First-principles data

- triclinic Cu4TeSeS2 (space group P1): SOGGA (remark: doubtful: it includes the strain energy of another functional's geometry) formation energy referenced to the Cmc21 phases of Cu2TeS and Cu2SeS -0.367 meV/atom